SBr2 (Pnn2) was studied in r²SCAN+D4, where its lattice energy equals 47.6 kJ/mol and its lattice energy without the dispersion term equals 23.5 kJ/mol.